First-principles data

[r2SCAN meta-GGA] Nb4CoPt3Ge4 (Pm, monoclinic): computed band gap = 0.0 eV
[HSE06 hybrid DFT] AcAuSi (P6_3/mmc, hexagonal): computed band gap = 0.0 eV
[HSE06 hybrid DFT] Li3CaAgSeI4 (P3m1, trigonal): computed band gap = 3.6 eV
[r²SCAN+rVV10] Li2AuSb (F-43m): computed band gap = 0.0 eV